{"formula": "Ta5Mo", "sg": "Cmmm", "xc": "DFT (PBEsol)", "cell volume (Z = 2) [Å³]": 206.3}
{"formula": "tetragonal CsAuCl3 perovskite", "sg": "I4/mmm", "xc": "HSE06 hybrid DFT", "cell volume (Z = 4) [Å³]": 658.0}
{"formula": "Zn2NF", "sg": "Pmc21", "xc": "r2SCAN+rVV10", "cell volume (Z = 2) [Å³]": 102.3}
{"formula": "Ag3Rh3Ni6Al4", "sg": "Cm", "xc": "MACE-MPA-0 (machine-learned potential)", "cell volume [Å³]": 430.2, "number of atoms in the cell": 32}